Computed values

[r²SCAN+U] BaPrMn2O5 (P4/mmm): shear modulus μ = 73.2 GPa, tensile modulus = 185 GPa, Poisson's ratio = 0.26, mass density = 6.30 g cm⁻³, K = 125 GPa, universal elastic anisotropy index = 0.46
[r2SCAN] ZrVMo (Imma): shear modulus μ = 44.9 GPa, tensile modulus = 123 GPa, Poisson's ratio = 0.38, mass density = 7.59 g cm⁻³, K = 165 GPa, universal elastic anisotropy index = 0.16
[r2SCAN] Pt2AgSn4 (R-3m): shear modulus μ = 29.1 GPa, tensile modulus = 79.1 GPa, Poisson's ratio = 0.36, mass density = 10.4 g cm⁻³, K = 92.4 GPa, universal elastic anisotropy index = 0.53
[r²SCAN+rVV10] InSn2S4 (Cmmm): shear modulus μ = 28 GPa, tensile modulus = 73 GPa
[r²SCAN+rVV10] Cd2CP2O6Cl2·5H2O (P-1): shear modulus μ = 14.8 GPa, tensile modulus = 38.0 GPa, Poisson's ratio = 0.28, mass density = 3.03 g cm⁻³, K = 27.9 GPa, universal elastic anisotropy index = 1.4
[r²SCAN+rVV10] SrCoOS (P63mc): shear modulus μ = 35 GPa, tensile modulus = 92 GPa
[r2SCAN] LaCu2Ge2 (I4/mmm): shear modulus μ = 56.6 GPa, tensile modulus = 143 GPa, Poisson's ratio = 0.27, mass density = 7.55 g cm⁻³, K = 102 GPa, universal elastic anisotropy index = 0.24
[r2SCAN] LaAu2Zn3 (P6/mmm): shear modulus μ = 37.3 GPa, tensile modulus = 99.4 GPa, Poisson's ratio = 0.33, mass density = 10.5 g cm⁻³, K = 99.3 GPa, universal elastic anisotropy index = 0.02
[r²SCAN+rVV10] LuPS4 (P21/c): shear modulus μ = 14.1 GPa, tensile modulus = 35.7 GPa, Poisson's ratio = 0.27, mass density = 4.04 g cm⁻³, K = 22.2 GPa, universal elastic anisotropy index = 3.3
[r²SCAN+rVV10] C32H20Co2N2O8 (C2/m): shear modulus μ = 7.8 GPa, tensile modulus = 20.7 GPa, Poisson's ratio = 0.33, mass density = 1.77 g cm⁻³, K = 17.0 GPa, universal elastic anisotropy index = 15
[r²SCAN+rVV10] Sr2Ca2Bi2S (I4/mmm): shear modulus μ = 27.0 GPa, tensile modulus = 65.9 GPa, Poisson's ratio = 0.22, mass density = 4.99 g cm⁻³, K = 39.2 GPa, universal elastic anisotropy index = 0.61
[r2SCAN] Pb2(C2O4)Cl2 (C2/m): shear modulus μ = 19.2 GPa, tensile modulus = 48.8 GPa, Poisson's ratio = 0.28, mass density = 5.77 g cm⁻³, K = 36.0 GPa, universal elastic anisotropy index = 0.20
[r²SCAN+U] BaNi2F6 (P-31m): shear modulus μ = 24 GPa, tensile modulus = 64 GPa
[r2SCAN] weberite Na2MgInF7: shear modulus μ = 36.5 GPa, tensile modulus = 90.3 GPa, Poisson's ratio = 0.24, mass density = 3.80 g cm⁻³, K = 56.9 GPa, universal elastic anisotropy index = 0.06
[r²SCAN+U] ZnV13O18 (P1): shear modulus μ = 79 GPa, tensile modulus = 199 GPa
[r²SCAN+rVV10] γ'-MoC (P63/mmc): shear modulus μ = 143 GPa, tensile modulus = 377 GPa
[r2SCAN] La3RhAg2In3 (P-62m): shear modulus μ = 22.1 GPa, tensile modulus = 59.7 GPa, Poisson's ratio = 0.35, mass density = 7.93 g cm⁻³, K = 66.9 GPa, universal elastic anisotropy index = 0.27
[r²SCAN+rVV10] chalcopyrite magnesium silicon arsenide (I-42d): shear modulus μ = 32 GPa, tensile modulus = 82 GPa
[r²SCAN+rVV10] ordered Ga0.75Al0.25Se (P63mc): shear modulus μ = 19.4 GPa, tensile modulus = 48.5 GPa, Poisson's ratio = 0.25, mass density = 4.65 g cm⁻³, K = 26.4 GPa, universal elastic anisotropy index = 3.4
[r2SCAN] Sc4Fe7Si (P-3m1): shear modulus μ = 75 GPa, tensile modulus = 185 GPa
[r2SCAN] ScMnRu2 (P4/mmm): shear modulus μ = 86.1 GPa, tensile modulus = 221 GPa, Poisson's ratio = 0.28, mass density = 8.48 g cm⁻³, K = 168 GPa, universal elastic anisotropy index = 0.13
[r2SCAN] sodium thioarsenite (Na3AsS3) (P213): shear modulus μ = 14.0 GPa, tensile modulus = 35.5 GPa, Poisson's ratio = 0.27, mass density = 2.57 g cm⁻³, K = 25.2 GPa, universal elastic anisotropy index = 0.05 [lab value: density 2.47 g/cm³]
[r2SCAN] Hf2Pt2InAs (I-42d): shear modulus μ = 61 GPa, tensile modulus = 162 GPa
[r2SCAN] YHf2Co3 (P4/mmm): shear modulus μ = 73.9 GPa, tensile modulus = 185 GPa, Poisson's ratio = 0.25, mass density = 10.2 g cm⁻³, K = 125 GPa, universal elastic anisotropy index = 0.09